{"formula": "Ni3B (trinickel boride)", "sg": "Pnma, no. 62", "case": "(3 0 1) surface plane, non-spin-polarized", "xc": "r2SCAN", "surface energy [J/m2]": 2.71}
{"formula": "CsCd4Bi3", "sg": "P4/mmm, no. 123", "case": "[110] axis strained by +2.4%, remaining dimensions unchanged", "xc": "r2SCAN-L", "density of states within about 0.2 eV of the Fermi level [states/eV per atom]": 0.135}
{"formula": "MoTe2 (molybdenum(IV) telluride)", "sg": "R3m, no. 160", "xc": "PBEsol, with HSE06's band energies", "momentum relaxation time of holes [fs]": 34, "hole mobility from full matrix elements, along the best axis [cm²/(V s)]": 63, "size of the Seebeck coefficient with 10¹⁸ holes per cm³, by that model [μV/K]": 470, "holes' density-of-states mass on HSE06's bands [mₑ]": 1.37, "weighted hole mobility, the mobility times the density-of-states mass to the power 3/2 [cm²/(V s)]": 77, "hole mobility in the basal plane, where the crystal is tetragonal, trigonal or hexagonal [cm²/(V s)]": 63}
{"formula": "C7H10O4S2", "sg": "Cc, no. 9", "xc": "r2SCAN+rVV10", "electrons per atom (filled shells, S 3p)": 3.3, "band centre from the valence band top (filled shells, S 3p) [eV]": -3.27}